Cr2BiTe6 in P-31m, spins alternating (11-20) planes / DFT (LDA) (remark: doubtful: it includes the strain energy of another functional's geometry) / energy relative to the ferromagnetic start 60.24 meV per Cr atom